Computed values

Sn₃PdY (I4mm); r2SCAN meta-GGA; average Bader volume per Y atom 20.0 Å³; average Bader volume per Pd atom 23.4 Å³; average Bader volume per Sn atom 27.5 Å³
Ag₃SiSe₄ (I-42m); r2SCAN+rVV10; average Bader volume per Ag atom 22.8 Å³; average Bader volume per Si atom 8.7 Å³; average Bader volume per Se atom 29.9 Å³